With r2SCAN+rVV10, we obtain for CaIrN (P42/mmc) a volume of the unit cell of 97.92 Å³ and a number of atoms in the cell of 6.
Calculations on monoclinic W2MoS4Te2 (No. 8) with r2SCAN+D3(BJ) yield a volume of the unit cell of 366.8 Å³ and a number of formula units Z of 2.
Calculations on monoclinic Ni3Sn4 (No. 12) with r2SCAN+rVV10 yield a volume of the unit cell of 245.1 Å³, a number of atoms in the cell of 14 and a volume per atom of 17.51 Å³.
With EAM (force field), we obtain for hexagonal Ni7Cu2 (No. 189) a volume of the unit cell (Z = 1) of 102.3 Å³ and a volume per atom of 11.36 Å³.
Calculations on zinc-blende gallium antimonide (No. 216) with PBEsol+D3(BJ) yield a volume of the unit cell (8 atoms) of 220.9 Å³.
With DFT-r2SCAN, we obtain for orthorhombic SrDyCuSe3 (No. 62) a volume of the unit cell of 587.0 Å³ and a number of atoms in the cell of 24.
With DFT-r2SCAN, we obtain for CoTe (R3m) a volume of the unit cell (hexagonal axes, Z = 9) of 344.9 Å³ and a volume per atom of 19.16 Å³.
Calculations on monoclinic (NO)(CO2)(BF4) (No. 8) with r2SCAN+rVV10 yield a volume of the unit cell (20 atoms) of 248.2 Å³ and a volume per atom of 12.41 Å³.